{"formula": "triclinic ScPuBr4", "sg": "P-1, triclinic", "xc": "r²SCAN+rVV10", "calculated monolayer band gap [eV]": 0.19, "calculated smallest direct gap of the isolated layer [eV]": 0.27, "calculated SOC-included band gap Eg of the monolayer [eV]": 0.16}
{"formula": "monoclinic InSbSeS2", "sg": "P21/m, monoclinic", "xc": "HSE06 hybrid DFT", "calculated monolayer band gap [eV]": 2.17}
{"formula": "rhombohedral Zn2In2Se5", "sg": "R3m, rhombohedral", "xc": "r²SCAN+rVV10", "calculated monolayer band gap [eV]": 0.00}
{"formula": "orthorhombic AlTe", "sg": "Fmm2, orthorhombic", "xc": "HSE06 hybrid DFT", "calculated monolayer band gap [eV]": 2.46}
{"formula": "orthorhombic BeGaI3", "sg": "Ama2, orthorhombic", "xc": "HSE06 hybrid DFT", "calculated monolayer band gap [eV]": 3.69}
{"formula": "Sn2Se3S", "sg": "Pmn21", "xc": "r²SCAN+rVV10", "calculated monolayer band gap [eV]": 1.14, "calculated smallest direct gap of the isolated layer [eV]": 1.26, "calculated SOC-included band gap Eg of the monolayer [eV]": 1.11}